First-principles data

Crystal  Symmetry  Case  Functional  Remark  Result  measured
Mn1 P1 Se3  C2/m, monoclinic  at 600 K  r2SCAN+rVV10  -  median group speed of heat-carrying modes in the direction of best heat conduction 2.0 km/s; median lifetime of phonons carrying heat along the best-conducting direction 7.3 ps  -
Ba1 Cu2 S4 Si1  I222, orthorhombic  -  r2SCAN  -  energy above the convex hull 39 meV/atom; cohesion energy 4.35 eV atom⁻¹; ρ 3.91 g/cm3  -
Pr2Co14Al3  R-3m  -  r2SCAN  -  Pr 5d partial density of states at the Fermi level per eV per Pr atom 0.72; Co 3d partial density of states at the Fermi level per eV per Co atom 1.03; Al 3p partial density of states at the Fermi level per eV per Al atom 0.32  -
15R-ZnS  -  +3.6% uniaxial strain along [11-20], other dimensions held  PBEsol  -  lowest zone-centre optic mode frequency (negative when imaginary) 48.20 cm^-1; mean high-frequency relative permittivity 6.058; polarization-averaged long-wavelength refractive index 2.461  unstrained ZnS (sphalerite, F-43m): refractive index = 2.37 (at 589 nm); unstrained ZnS (zinc blende, F-43m): electronic permittivity = 5.1
S4 Sb3  R-3m, rhombohedral  -  mBEEF  doubtful: it includes the strain energy of another functional's geometry  formation energy from the elements -0.06 eV atom⁻¹  -
Ni12 Sb3 Zn1  P4/mmm, tetragonal  -  r2SCAN  -  5p orbital population per Sb atom (occupied states) 3.5; mean energy of the filled antimony 5p states measured from the Fermi level -5.55 eV  -
Se2 Sn1 V1  P-6m2, hexagonal  -  r2SCAN  -  mean energy of the filled selenium 4p states measured from the Fermi level -3.59 eV  -
tetragonal antiperovskite Li2(OH)Cl  -  -  HSE06  -  computed smallest valence-to-conduction band separation at the same k-point 7.11 eV; computed band-gap energy (incl. SOC) 7.05 eV  -
C14H14O2Se  P-1, triclinic  -  r2SCAN+rVV10  -  computed VBM–CBM gap 2.81 eV  -
Fe71B23C6 amorphous alloy  -  -  r2SCAN  a learned potential made the glass  phonon heat capacity Cv(500 K) in the harmonic approximation 0.540 J g⁻¹ K⁻¹; phonon heat capacity Cv(600 K) in the harmonic approximation 0.552 J g⁻¹ K⁻¹  -
BaYMn2O5  P4/mmm  (100) surface, ending in Mn2O3 over BaYO2  r2SCAN  -  E_vac − EF 4.44 eV  -
kermesite (Sb2OS2)  P-1  -  HSE06 + SOC  -  Seebeck coefficient at zero doping and T = 900 K -663 uV/K  -
orthorhombic BiTaO4  -  -  LDA  -  computed VBM–CBM gap 3.06 eV  BiTaO4 (phase not stated): band gap = 2.7 eV
CoC4O4·6H2O  P2_1/c, monoclinic  -  r2SCAN+U+rVV10  -  effective mass of holes at an angle of 24° to [101] 12 mₑ; effective mass of holes at an angle of 8° to [10−1] 26 mₑ; mh* (∥ b) 37 mₑ  -
As4 Hf1 Ni1 Pd3 Zr2  Pm, monoclinic  -  r2SCAN  -  density of states at the Fermi energy 0.13 per eV per atom  -
Au1 Br1 Cs3 I1  P2_1/m, monoclinic  -  r2SCAN+rVV10  -  4p orbital population per Br atom (occupied states) 5.8; centroid of the occupied Br 4p PDOS (E_VBM = 0) -4.13 eV  -